Simulation summary

DFT-PBEsol predicts that cubic mercury telluride (space group #216) has a volume of the unit cell of 276.9 Å³ and a number of formula units Z of 4.
DFT-PBEsol predicts that CuPt-ordered GaInAs2 has a cell volume V (hexagonal axes) of 305.6 Å³ and a number of formula units Z of 3.
WC gives monoclinic AlSr2GeAs (space group #11) a unit cell volume of 288.0 Å³ and a number of atoms in the cell of 10.
BLYP+D3(BJ) predicts that tetragonal AuCsC2 (space group #131) has a volume of the unit cell (Z = 2) of 233.4 Å³.